Simulation summary

Task: estimate the PET-MAD-S 1.6 (machine-learned potential) result for NaRhTe$_2$ [R-3m, No. 166].
Answer: conventional cell volume (hexagonal axes, 12 atoms) 300.9 Å³

Q: What does HSE12 give for ZnSiAs$_2$ (zinc silicon diarsenide) [R3m, No. 160]?
A: The volume of the unit cell (hexagonal axes) is 262.6 Å³ and the number of atoms in the cell is 12.